Formula  Space group  Method  Cell volume [Å³]  Number of formula units Z  Volume per atom [Å³]
ScAsTe  Pnma  r²SCAN  270.0  4  22.50